First-principles data

According to r2SCAN+rVV10, NaCa11Sb6 (P4/nmm) (remark: the magnetic order is undecided) has a magnetic moment of 0.99 μB per formula unit.

At the r2SCAN+D4 level, N2OS3 (Cc, No. 9) shows a magnetic moment of 0.00 μB per formula unit.

According to r2SCAN+rVV10, BiHfKS4 (Pmm2, No. 25) has a magnetic moment of 0.00 μB per formula unit.

According to r2SCAN+rVV10, IPo5Te4 (C2/m, No. 12) has a magnetic moment of 0.00 μB per formula unit.

According to r2SCAN, Co2CuNi4 (R-3m, No. 166) has a magnetic moment of 6.48 μB per formula unit.

At the BEEF-vdW level, Ni3Pt5 (R-3m, No. 166) (remark: another spin order may be lower) shows a magnetic moment of 3.77 μB per formula unit.

According to HISS, L12 Fe3Ga (remark: doubtful: the cells may be in different spin or electronic states, so their differences needn't come from the stated change) has a magnetic moment of 7.91 μB per formula unit.

According to r2SCAN, HfSc4Zr (C2/c, No. 15) has a magnetic moment of 1.65 μB per formula unit.

According to HSE06, Fe2NiSn3 (Cmmm, No. 65) (remark: doubtful: the cell isn't fully relaxed; other calculations of this phase find no net moment) has a magnetic moment of 5.43 μB per formula unit.

According to PBE, CsGa2LiPt3 (P-4m2, No. 115) has a magnetic moment of 0.00 μB per formula unit.

According to r2SCAN, F7NbYb (P2_1/m, No. 11) has a magnetic moment of 0.00 μB per formula unit.

At the PBEsol level, CrF6Tl2 (P-3m1, No. 164) (remark: other calculations of this phase find no net moment) shows a magnetic moment of 2.00 μB per formula unit.